Re2N in P63/mmc by r2SCAN meta-GGA → distance to the convex hull 41 meV per atom, cohesive energy per atom 6.68 eV atom⁻¹, electronic density of states at the Fermi level N(E_F) 0.33 per eV per atom, unrenormalised electronic heat capacity coefficient 2.37 mJ/(mol K²), density 18.74 g/cm^3, DFT+SOC formation energy -0.005 eV atom⁻¹; vs expt.: Re2N (phase not stated): formation enthalpy = 1 kcal/mol (298 K)
YAuSi2 in Cmcm by r2SCAN meta-GGA → distance to the convex hull 107 meV per atom, cohesive energy per atom 4.81 eV atom⁻¹, electronic density of states at the Fermi level N(E_F) 0.26 per eV per atom, unrenormalised electronic heat capacity coefficient 2.40 mJ/(mol K²), density 7.57 g/cm^3, DFT+SOC formation energy -0.600 eV atom⁻¹
CsRb2PuI8 in P2/m by r²SCAN+U → distance to the convex hull 46 meV per atom, electronic density of states at the Fermi level N(E_F) 0.29 per eV per atom, unrenormalised electronic heat capacity coefficient 8.0 mJ/(mol K²), density 4.71 g/cm^3, Fermi-level DOS including spin-orbit effects 0.31 per eV per atom
Y2ZrGa9 in P4/mmm by r2SCAN meta-GGA → distance to the convex hull 45 meV per atom, cohesive energy per atom 3.81 eV atom⁻¹, electronic density of states at the Fermi level N(E_F) 0.33 per eV per atom, unrenormalised electronic heat capacity coefficient 9.4 mJ/(mol K²), density 6.74 g/cm^3
BaRu2Ga3 in Cmcm by r2SCAN meta-GGA → distance to the convex hull 37 meV per atom, cohesive energy per atom 4.26 eV atom⁻¹, electronic density of states at the Fermi level N(E_F) 0.54 per eV per atom, unrenormalised electronic heat capacity coefficient 7.68 mJ/(mol K²), density 7.72 g/cm^3
Co4AmO8 in C2/m by r²SCAN+U → distance to the convex hull 150 meV per atom, electronic density of states at the Fermi level N(E_F) 0.33 per eV per atom, unrenormalised electronic heat capacity coefficient 10.3 mJ/(mol K²), density 6.98 g/cm^3, DFT+SOC formation energy -1.550 eV atom⁻¹
MgTi4GaN2 in P-6m2 by r2SCAN meta-GGA → distance to the convex hull 60 meV per atom, cohesive energy per atom 5.28 eV atom⁻¹, electronic density of states at the Fermi level N(E_F) 0.55 per eV per atom, unrenormalised electronic heat capacity coefficient 10.32 mJ/(mol K²), density 4.74 g/cm^3
Pa2FePt3Si4 in P-4m2 by r2SCAN meta-GGA → distance to the convex hull 0.0 meV per atom, cohesive energy per atom 6.24 eV atom⁻¹, electronic density of states at the Fermi level N(E_F) 0.35 per eV per atom, unrenormalised electronic heat capacity coefficient 8.2 mJ/(mol K²), density 12.05 g/cm^3, DFT+SOC formation energy -0.940 eV atom⁻¹